We ran DFT (r2SCAN) on the Ta-Ru-Ga compound Ta2Ru3Ga [No. 123] and found that its number of electrons in occupied 4p states per Ga atom is 2.2 and its Ga 4p-band center vs. E_F (occupied states) is -4.46 eV.
We ran DFT (r2SCAN) on Rb2KSnF8 [P2/m] and found that its total spin magnetic moment with spin-orbit coupling is 1.00 μB per formula unit.
When Fd-3m MgSc2S4(110) on Fd-3m C(110) is calculated with r2SCAN+rVV10, the closest atomic contact across the interface is 1.84 Å.
When the thulium rhenium oxide Tm5Re2O12 [No. 12] is calculated with DFT (r2SCAN), the incompressibility is 190 GPa.
We ran DFT (r2SCAN) on the Nb-Ni-Cu compound NbNi9Cu2 [No. 123] and found that its atomic volume is 11.2 Å^3/atom.
We ran DD-RSH-CAM on interstitial Mg in beta-Ga2O3 [C2/m] (remark: further charges may be stable) and found that its trap level E_t − E_v (1+/2+) is 5.61 eV, its trap depth E_c − E_t (1+/2+) is 0.12 eV, its trap level E_t − E_v (0/1+) is 5.70 eV and its trap depth E_c − E_t (0/1+) is 0.03 eV.
We ran DFT (r2SCAN) on the Y-Pt-Zn-In compound Y3Pt2ZnIn3 [No. 189] and found that its C_abs/V of a small sphere in water (400–700 nm) is 16 μm²/μm³ and its C_abs/V of a small sphere in water (700–1350 nm) is 4.0 μm²/μm³.
We ran DFT (r2SCAN) on the calcium palladium germanide Ca2Pd3Ge2 [No. 12] and found that its EFG V_zz (Ca) is 1.80 ×10²¹ V/m², its electric field gradient asymmetry η at the calcium nucleus is 0.66, its modulus of the calcium nuclear quadrupole coupling e²Qq/h is 1.78 MHz, its maximum calcium nuclear quadrupole resonance (NQR) frequency is 0.364 MHz, its EFG V_zz (Ge) is -4.26 ×10²¹ V/m² and its electric field gradient asymmetry η at the germanium nucleus is 0.14.
When Cs2K2NaReO6 [No. 12] is calculated with DFT (r2SCAN), the EFG V_zz (Re) is -11.4 ×10²¹ V/m², the electric field gradient asymmetry η at the rhenium nucleus is 0.56, the modulus of the rhenium nuclear quadrupole coupling e²Qq/h is 537 MHz and the maximum rhenium nuclear quadrupole resonance (NQR) frequency is 153 MHz.
When a cubic ZrMo2(100)/monoclinic YTaO4(001) junction is calculated with r2SCAN+rVV10 (remark: this method failed a lab check: work of separation), the interfacial work of separation is 2.45 J/m2.
We ran r2SCAN with HSE06 band edges on fluorine on the oxygen site in layered perovskite lanthanum dititanate [No. 4] (site 2a at 0.4 0.76 0.06) (remark: further charges may be stable) and found that its unpaired electron count at charge +1 is 0.00 and its unpaired electron count at charge 0 is 1.
We ran DFT (r2SCAN) on LaPd8Bi2 [Immm] and found that its C_abs/V of a small sphere in water (400–700 nm) is 17 μm²/μm³ and its C_abs/V of a small sphere in water (700–1350 nm) is 4.1 μm²/μm³.